First-principles data

PBE run on AlB2-type scandium diboride (P6/mmm, hexagonal) finished: electronic density of states near the Fermi level (within about 0.4 eV) = 0.288 states/eV per atom
r2SCAN+rVV10 run on Li2PdS2 (Immm, orthorhombic) finished: ε_s = 13.6